Computed values

MACE-MPA-0 (machine-learned potential) run on rhombohedral AlRuBiLaO6 (space group R3, rhombohedral) (remark: without LO-TO splitting) finished: top zone-centre optical mode = 581 1/cm
r2SCAN+D3(BJ) run on monoclinic InSe (space group C2/m) finished: volume per atom = 26.9 Å3/atom
r2SCAN run on tetragonal GaZn2Ag9 (space group P4/mmm, tetragonal) finished: first-neighbor distance r(Ag–Ag) = 2.85 Å, minimum Ag–Zn interatomic distance = 2.85 Å, minimum Ag–Ga interatomic distance = 2.86 Å
r2SCAN+rVV10 run on (Nb2O5)0.156(TeO2)0.844 glass (remark: a learned potential made the glass) finished: Cahill-Pohl minimum thermal conductivity at room temperature = 0.66 W m⁻¹ K⁻¹, high-temperature k_min from the Cahill model = 0.69 W m⁻¹ K⁻¹, P-wave velocity VP = 3.54 km/s, transverse sound speed cT = 2.06 km/s
r2SCAN+rVV10 run on tetragonal GaSiTe4 (space group I-4, tetragonal) finished: unscreened Drude plasma frequency ħω_p = 2.70 eV, unscreened plasma energy (minimum over polarisation directions) = 2.59 eV, ħω of the lowest plasmon = 16.41 eV, solar absorptance at zero transmittance = 68 %, VLT (10 nm film) = 59 %, width of the hyperbolic region = 0.00 eV
r2SCAN run on monoclinic Sr5Ba7 (space group C2/m, monoclinic) finished: average Bader volume of Ba = 58.0 Å3, average Bader volume of Sr = 64.5 Å3
HSE06 run on hexagonal In2CaP2 (10-11) (space group P63/mmc, hexagonal), terminated by half a plane of CaIn2, with In beneath, from the bulk band edges finished: surface ionization potential (IP) = 3.00 eV
r2SCAN+U run on monoclinic MnNaCs2F6 (space group C2/m, monoclinic), absolute temperature 300 K finished: a-axis lattice thermal conductivity = 1.1 W m⁻¹ K⁻¹, κ_lat (b axis) = 1.1 W m⁻¹ K⁻¹, κph ∥ c = 0.96 W m⁻¹ K⁻¹
r2SCAN run on Y3Pt2AuZn3 (space group P-62m) finished: unscreened Drude plasma frequency ħω_p = 4.13 eV, unscreened plasma energy (minimum over polarisation directions) = 3.32 eV, ħω of the lowest plasmon = 12.84 eV, quasi-static Q_LSPR (−ε1/ε2) at 633 nm = 0.05, solar absorptance at zero transmittance = 38 %, VLT (10 nm film) = 27 %
r2SCAN+rVV10 run on hexagonal ThNi2(10-11) on top of rhombohedral CaSnF6(01-12) finished: shortest interfacial contact distance = 2.32 Å, interface dipole (ID) = -1.00 eV
r2SCAN run on cubic GaMn2S4 (space group Fd-3m, cubic) finished: unscreened Drude plasma frequency ħω_p = 1.97 eV, ħω of the lowest plasmon = 1.13 eV, transparency window width above the plasmon energy = 0.00 eV, solar absorptance at zero transmittance = 72 %, VLT (10 nm film) = 82 %, average interband dielectric loss factor ε″ over the 800–2500 nm band = 7.2
at 0 K, r2SCAN+rVV10 run on tetragonal MgCu2SiTe4 (space group I-4, tetragonal) finished: maximum clamped Pockels coefficient r^S = 4.94 pm/V, maximum n³r (clamped) = 149.7 pm/V, constant-strain n³r normalised by the permittivity along the field for the most favourable direction = 13.44 pm/V